First-principles data

Calculations on Ca$_2$NiPt$_4$Ga$_3$ (P$\bar{4}$m2, #115) with DFT-r2SCAN yield a net moment of 0.2 μB/formula unit.
Calculations on CsMn4As3 (P63/mmc) with r2SCAN+rVV10 yield a magnetic moment of 0.00 μB per formula unit.
Calculations on YUBi$_2$ (P4/mmm, #123) with PBEsol+SOC (remark: another spin order may be lower) yield a total magnetic moment of 2.23 μB/formula unit.
Calculations on HfCrP (Pnma, #62) with DFT-r2SCAN (remark: other calculations of this phase find no net moment) yield a magnetic moment per formula unit of 1.39 μB.
Calculations on Co2Au2Se5 (Pm) with r2SCAN+rVV10 (remark: the magnetic order is undecided) yield a total magnetic moment of 1.88 μB/formula unit.
With r2SCAN+U, we obtain for Mn$_3$Ta$_2$O$_8$ (C2/c, #15) a magnetic moment per formula unit of 0.00 μB.
With DFT-r2SCAN, we obtain for Mg$_4$MnN$_4$ (P$\bar{1}$, #2) a net moment per formula unit of 0.00 μB.
With r2SCAN+U, we obtain for Ni$_2$CrO$_2$(BO$_3$) ludwigite a total spin moment per formula unit of 0.00 μB.